Simulation summary

rhombohedral Pt4Au intermetallic [R-3m]
functional: r²SCAN
bulk elastic modulus: 243 GPa

tetragonal SmBi2O4I [P4/mmm], hole carriers
functional: HSE06
maximum power factor divided by relaxation time at 300 K: 17 ×10¹⁰ W/(m K² s)
maximum power factor divided by relaxation time at 600 K: 34 ×10¹⁰ W/(m K² s)
maximum power factor divided by relaxation time at 900 K: 58 ×10¹⁰ W/(m K² s)

Cs2LiPuAt6 [Fm-3m]
functional: r²SCAN+rVV10
formation energy per atom: -1.31 eV per atom

tetragonal Sn5AsTe4 [I4/mmm]
functional: r²SCAN+rVV10
Bader volume averaged over Sn sites: 25.0 Å³
Bader volume averaged over As sites: 29.9 Å³
Bader volume averaged over Te sites: 36.1 Å³